Calculated properties

crystal & symmetry & functional & result \\
\hline
Co2PtAl4 & Imm2 & MACE-MPA-0 (machine-learned potential) & unit cell volume (Z = 2) 191.2 Å³ \\
NiPdSn2S6 & Cm & r2SCAN+rVV10 & unit cell volume (Z = 2) 454.2 Å³ \\
Cl$_3$LiZn & C2/m, monoclinic & r2SCAN+D4 & unit cell volume 450.5 Å³; number of atoms in the cell 20 \\
B$_4$Mn$_3$Mo$_3$ & Amm2, orthorhombic & r2SCAN & unit cell volume (Z = 2) 205.4 Å³; volume per atom 10.27 Å³ \\